Calculations on Y2Ag3Sn (space group No. 69) with r2SCAN yield a ΔHf of -0.41 eV per atom.

Calculations on La6YMg5 (space group Cmmm) with r2SCAN yield a ΔHf of -0.07 eV per atom.

Calculations on Pb2GaNbO6 (space group No. 146) with r2SCAN yield a ΔHf of -2.05 eV per atom.

Calculations on Ba2Sb2Te3 (space group No. 166) with rev-vdW-DF2 yield a ΔHf of -0.94 eV per atom.

Calculations on Tl2Ca3I8 (space group No. 12) with r²SCAN+rVV10 yield a ΔHf of -1.47 eV per atom.

Calculations on ScFe4Si2 (space group No. 58) with r2SCAN yield a ΔHf of -0.39 eV per atom.

Calculations on MgCdHgZnTe4 (space group No. 6) with PBEsol yield a ΔHf of -0.43 eV per atom.

Calculations on Cu2HgPbS4 (space group No. 121) with LAK (remark: doubtful: it includes the strain energy of another functional's geometry) yield a ΔHf of -0.31 eV per atom.

Calculations on Mn3Ga2Br8 (space group No. 12) with r²SCAN+U+rVV10 yield a ΔHf of -0.99 eV per atom.

Calculations on As3P (space group Cmcm) with r2SCAN yield a ΔHf of 0.08 eV per atom.

With optB86b-vdW, we obtain for Zr2ZnAl (space group P4/mmm) (remark: doubtful: it includes the strain energy of another functional's geometry) a ΔHf of -0.37 eV per atom.

With vdW-DF-C09, we obtain for CoPd2PtSe6 (space group No. 148) a ΔHf of -0.20 eV per atom.

With PBEsol, we obtain for Mg2ScNbO6 (space group No. 225) a ΔHf of -2.48 eV per atom.

With r2SCAN, we obtain for MoIrB (space group No. 62) a ΔHf of -0.33 eV per atom.

With r2SCAN, we obtain for ScNi3As2 (space group No. 12) a ΔHf of -0.68 eV per atom.

Calculations on LiLaPdGe2 (space group No. 119) with r2SCAN yield a ΔHf of -0.83 eV per atom.

Calculations on RbNaHgCl4 (space group No. 11) with r²SCAN+rVV10 yield a ΔHf of -1.60 eV per atom.

Calculations on HgCdTeS (space group No. 160) with r²SCAN+rVV10 yield a ΔHf of -0.39 eV per atom.

With r²SCAN+rVV10, we obtain for Ca2YScTe4 (space group P2/m) a ΔHf of -1.65 eV per atom.

With r²SCAN+rVV10, we obtain for CuBe2BS4 (space group No. 82) a ΔHf of -0.82 eV per atom.

Calculations on ZrNiSi (space group No. 11) with r2SCAN yield a ΔHf of -0.92 eV per atom.

With r2SCAN, we obtain for Nb2RhPt6 (space group No. 12) a ΔHf of -0.61 eV per atom.

Calculations on Sc2ReB6 (space group No. 55) with r2SCAN yield a ΔHf of -0.79 eV per atom.

Calculations on Sn2GeSi (space group Pmm2) with PBEsol yield a ΔHf of 0.11 eV per atom.

With AM05, we obtain for In4PSb3 (space group I-42m) a ΔHf of -0.12 eV per atom.

Calculations on Ba2LuO3Br (space group P4/nmm) with r2SCAN yield a ΔHf of -3.22 eV per atom.

With r2SCAN, we obtain for AuBO3 (space group No. 14) (spin polarization neglected) a ΔHf of -1.30 eV per atom.

Calculations on Na3TaSe2S2 (space group Fmm2) with SevenNet-0 (machine-learned potential) yield a ΔHf of -1.04 eV per atom.

With r²SCAN+rVV10, we obtain for TiSiOF6 (space group P21/c) a ΔHf of -3.39 eV per atom.

Calculations on Na2O2 (space group P-62m) with HSE06 yield a ΔHf of -1.06 eV per atom. Experimentally, it has a formation enthalpy of -504.1 kJ/mol (298 K).

Calculations on La6As2P3S (space group C2/m) with r²SCAN+rVV10 yield a ΔHf of -1.96 eV per atom.

With r²SCAN+U, we obtain for KNaCe2Br8 (space group No. 10) a ΔHf of -2.09 eV per atom.